Simulation summary

At the r²SCAN+rVV10 level, hexagonal AgBaAs (P63/mmc) shows a total magnetic moment of 0.00 μB per formula unit.

At the DFT (r2SCAN) level, triclinic CdS2O7 (P1) shows a total spin moment of 0.00 μB/formula unit.

According to DFT (r2SCAN), cubic Bi3LaO6 (Ia-3) has a total spin moment of 0.00 μB/formula unit.

According to r²SCAN+U, LiPuSnCl6 (P-31c) has a net magnetic moment per formula unit of 5.00 μB.

At the r²SCAN+rVV10 level, K2BaGa4Si8Te24 (P422) shows a total magnetic moment of 0.00 μB/formula unit.

According to r²SCANh, triclinic KNO (P-1) has a total spin moment of 0.00 μB/formula unit.

At the hybrid DFT (HSE06) level, tetragonal MnLaBaO4 (I4mm) shows a magnetic moment of 4.00 μB/formula unit.

At the DFT (r2SCAN) level, tetragonal RhRuMn6 (P4/mmm) shows a net moment of 8.31 μB per formula unit.

According to r²SCAN+rVV10, Mg2BiI (R-3m) has a total spin moment per formula unit of 0.00 μB.

According to rSCAN, NiPt (Imm2) (remark: another spin order may be lower) has a total magnetic moment of 1.20 μB/formula unit.

At the HSE12s level, tetragonal Cu2UGe2 (P4/nmm) (remark: another spin order may be lower) shows a net moment of 2.14 μB per formula unit.

According to DFT (r2SCAN), trigonal CuLuTeSe (P3m1) has a net moment per formula unit of 0.00 μB.

According to DFT (r2SCAN), monoclinic Sr4NI5 (C2/m) has a net moment of 0.00 μB per formula unit.

At the DFT (r2SCAN) level, Ni2TaSi (Pmn21) shows a net moment per formula unit of 0.00 μB.

According to DFT (r2SCAN), LaCoGe (P4/nmm) (remark: doubtful: it relaxed to a cell whose proportions differ from the given one's by over 8%; other calculations of this phase find no net moment) has a magnetic moment per formula unit of 1.42 μB.

According to MS-B86bl, orthorhombic CrTi2CN2 (Fmm2) has a total magnetic moment per formula unit of 0.00 μB.